We ran r2SCAN+rVV10 on Pb2TiO6 (lead titanium oxide) (space group Pbcn, orthorhombic) and found that its volume of the conventional unit cell (36 atoms) is 441.7 Å³ and its volume per atom is 12.27 Å³.